First-principles data

- C15H9NO4S [P-1]: r2SCAN+rVV10 n(N 2p) per atom summed over filled states 3.7, centre of gravity of the occupied N 2p states with respect to the top of the valence band -6.44 eV, n(S 3p) per atom summed over filled states 3.9, centre of gravity of the occupied S 3p states with respect to the top of the valence band -3.31 eV
- Y2CeCaN4 [P2/m]: r²SCAN n(N 2p) per atom summed over filled states 4.2, centre of gravity of the occupied N 2p states with respect to the top of the valence band -1.47 eV
- ZnBiO2F [P2_1/m]: r2SCAN+rVV10 n(O 2p) per atom summed over filled states 5.1, centre of gravity of the occupied O 2p states with respect to the top of the valence band -2.70 eV, n(F 2p) per atom summed over filled states 5.7, centre of gravity of the occupied F 2p states with respect to the top of the valence band -3.53 eV
- Ti3Ir2Sn3 [P-62m]: r²SCAN n(Sn 5p) per atom summed over filled states 2.9, centre of gravity of the occupied Sn 5p states with respect to the Fermi energy -3.78 eV
- Sn3Sb2Te [Fddd]: r2SCAN+rVV10 n(Sn 5s) per atom summed over filled states 1.7, centre of gravity of the occupied Sn 5s states with respect to the Fermi energy -6.76 eV, n(Sn 5p) per atom summed over filled states 2.2, n(Sb 5s) per atom summed over filled states 1.6, centre of gravity of the occupied Sb 5s states with respect to the Fermi energy -9.25 eV, n(Sb 5p) per atom summed over filled states 3.4
- AgPt3La2As4 [P-4m2]: r²SCAN n(La 5d) per atom summed over filled states 2.1, centre of gravity of the occupied La 5d states with respect to the Fermi energy -3.20 eV, n(La 4f) per atom summed over filled states 0.2, centre of gravity of the occupied La 4f states with respect to the Fermi energy -1.95 eV, n(Pt 5d) per atom summed over filled states 8.8, centre of gravity of the occupied Pt 5d states with respect to the Fermi energy -3.97 eV
- LaScAu4Al2 [R-3m]: r²SCAN n(Au 5d) per atom summed over filled states 9.6, centre of gravity of the occupied Au 5d states with respect to the Fermi energy -5.22 eV, n(Al 3p) per atom summed over filled states 2.5, centre of gravity of the occupied Al 3p states with respect to the Fermi energy -3.36 eV
- ReRbO2F4 [P-42_1m]: r2SCAN+rVV10 n(Rb 4p) per atom summed over filled states 6.0, centre of gravity of the occupied Rb 4p states with respect to the top of the valence band -7.04 eV, n(Re 5d) per atom summed over filled states 3.7, centre of gravity of the occupied Re 5d states with respect to the top of the valence band -4.47 eV, n(O 2p) per atom summed over filled states 4.5, centre of gravity of the occupied O 2p states with respect to the top of the valence band -1.76 eV
- MnBi3Ba4O12 [Im-3m]: r²SCAN n(Mn 3d) per atom summed over filled states 4.9, centre of gravity of the occupied Mn 3d states with respect to the Fermi energy -3.21 eV, n(O 2p) per atom summed over filled states 5.1, centre of gravity of the occupied O 2p states with respect to the Fermi energy -2.96 eV
- Ta4Nb4V [I4/mmm]: r²SCAN n(Ta 5d) per atom summed over filled states 4.0, centre of gravity of the occupied Ta 5d states with respect to the Fermi energy -1.80 eV, n(Nb 4d) per atom summed over filled states 4.3, centre of gravity of the occupied Nb 4d states with respect to the Fermi energy -1.68 eV, n(V 3d) per atom summed over filled states 3.8, centre of gravity of the occupied V 3d states with respect to the Fermi energy -1.57 eV
- Fe7Sb10O18Cl8 [P-1]: r2SCAN+U+rVV10 n(O 2p) per atom summed over filled states 5.1, centre of gravity of the occupied O 2p states with respect to the top of the valence band -4.26 eV, n(Cl 3p) per atom summed over filled states 5.6, centre of gravity of the occupied Cl 3p states with respect to the top of the valence band -3.11 eV
- KFeC6O3N3 [R-3]: r2SCAN+rVV10 n(O 2p) per atom summed over filled states 4.4, centre of gravity of the occupied O 2p states with respect to the top of the valence band -5.77 eV, n(N 2p) per atom summed over filled states 3.6, centre of gravity of the occupied N 2p states with respect to the top of the valence band -1.35 eV
- InSrNaBr4 [Imma]: r2SCAN+rVV10 n(In 5s) per atom summed over filled states 1.9, centre of gravity of the occupied In 5s states with respect to the top of the valence band -2.41 eV, n(In 5p) per atom summed over filled states 0.9, n(Br 4p) per atom summed over filled states 5.6, centre of gravity of the occupied Br 4p states with respect to the top of the valence band -2.44 eV
- LaNi2Au3 [Imm2]: r²SCAN n(La 5d) per atom summed over filled states 2.5, centre of gravity of the occupied La 5d states with respect to the Fermi energy -3.24 eV, n(La 4f) per atom summed over filled states 0.2, centre of gravity of the occupied La 4f states with respect to the Fermi energy -2.34 eV, n(Ni 3d) per atom summed over filled states 8.9, centre of gravity of the occupied Ni 3d states with respect to the Fermi energy -1.17 eV
- Sr3Ag4Ge4 [Immm]: r²SCAN n(Ag 4d) per atom summed over filled states 9.8, centre of gravity of the occupied Ag 4d states with respect to the Fermi energy -5.08 eV, n(Ge 4s) per atom summed over filled states 1.6, centre of gravity of the occupied Ge 4s states with respect to the Fermi energy -8.40 eV, n(Ge 4p) per atom summed over filled states 3.6, centre of gravity of the occupied Ge 4p states with respect to the Fermi energy -2.22 eV
- Pd8Pt2Te [C2/m]: r²SCAN n(Te 5p) per atom summed over filled states 3.7, centre of gravity of the occupied Te 5p states with respect to the Fermi energy -5.56 eV